Calculated properties

crystal	symmetry	theory	transmittance of daylight through a film 10 nm thick [%]	plasmonic quality −ε1/ε2 at 1064 nm	reflectance at 1064 nm [%]	contrast of the reflectance between polarisations at 1064 nm [points]
Cu2HgSnTe4	I-42m	r²SCAN+rVV10	44	0.00	43	4